Computed values

DFT (r2SCAN) run on beta-sodium aluminum fluoride (#71) finished: crystallographic density D_x = 2.84 g/cm³, formation energy ΔE_cp relative to the most competing phases = 67 meV/atom, cohesive energy = 4.54 eV/atom [experimental value: Na3AlF6 (cryolite, P21/c): density = 2900 kg/m³ (298 K)]
r²SCAN+rVV10 run on CdP2H6I2 (P21/c) finished: crystallographic density D_x = 3.34 g/cm³, formation energy ΔE_cp relative to the most competing phases = -21 meV/atom, cohesive energy = 2.54 eV/atom
DFT (r2SCAN) run on In₃Cs (#119) finished: crystallographic density D_x = 5.53 g/cm³, formation energy ΔE_cp relative to the most competing phases = -32 meV/atom, cohesive energy = 2.25 eV/atom
optB86b-vdW run on Tl₅SbO₄ (#10) finished: crystallographic density D_x = 9.74 g/cm³, formation energy ΔE_cp relative to the most competing phases = 185 meV/atom, total density of states (TDOS) at E_F = 0.09 per eV per atom
DFT (r2SCAN) run on In₂Au₂La (#139) finished: crystallographic density D_x = 10.53 g/cm³, cohesive energy = 3.82 eV/atom, total density of states (TDOS) at E_F = 0.492 per eV per atom
vdW-DF-cx run on SiSe (Cmcm) finished: crystallographic density D_x = 3.68 g/cm³, total density of states (TDOS) at E_F = 0.048 per eV per atom
r²SCAN+rVV10 run on Ta3NbB4S2 (P3m1) finished: crystallographic density D_x = 9.51 g/cm³, cohesive energy = 7.23 eV/atom, total density of states (TDOS) at E_F = 0.22 per eV per atom
DFT (r2SCAN) run on Heusler Ni2TiGa (Fm-3m) finished: crystallographic density D_x = 7.87 g/cm³, formation energy ΔE_cp relative to the most competing phases = -42 meV/atom, cohesive energy = 4.76 eV/atom, total density of states (TDOS) at E_F = 0.84 per eV per atom
DFT (r2SCAN) run on AgYS2 (R-3m) finished: crystallographic density D_x = 5.05 g/cm³, formation energy ΔE_cp relative to the most competing phases = 35 meV/atom, cohesive energy = 4.76 eV/atom
r²SCAN+U run on manganese tetrafluoride (#5) finished: crystallographic density D_x = 3.84 g/cm³, formation energy ΔE_cp relative to the most competing phases = 8 meV/atom
DFT (r2SCAN) run on Zn₂Cu₂MgHo (#44) finished: crystallographic density D_x = 7.68 g/cm³, formation energy ΔE_cp relative to the most competing phases = 23 meV/atom, total density of states (TDOS) at E_F = 0.40 per eV per atom
DFT (r2SCAN) run on MgNa₂GeO₄ (#7) finished: crystallographic density D_x = 3.22 g/cm³, formation energy ΔE_cp relative to the most competing phases = -6 meV/atom, cohesive energy = 4.60 eV/atom